First-principles data

According to r2SCAN with HSE06 band edges, the BaGe₆/diamond(110) interface (remark: this method failed its lab check) has an electron barrier of 4.28 eV and a hole barrier of 1.02 eV.
At the r2SCAN meta-GGA level, BCu₂LaRh₂ (Cmm2) shows an interband ε2 (3 eV) of 14 and an interband ε2 (5 eV) of 7.4.
According to r2SCAN meta-GGA, Al₉Ir₃Y₂ (Cmcm) has an electrons per atom (filled shells, Y 4d) of 2.4, a band centre from the Fermi level (filled shells, Y 4d) of -2.39 eV, an electrons per atom (filled shells, Ir 5d) of 8.2, a band centre from the Fermi level (filled shells, Ir 5d) of -3.22 eV, an electrons per atom (filled shells, Al 3p) of 2.1 and a band centre from the Fermi level (filled shells, Al 3p) of -3.60 eV.
At the r2SCAN meta-GGA level, AgMn₂Se₄ (Fd3̄m) shows an elastic constant (C11) of 75.4 GPa, an elastic constant (C12) of 59.5 GPa and an elastic constant (C44) of 21.9 GPa.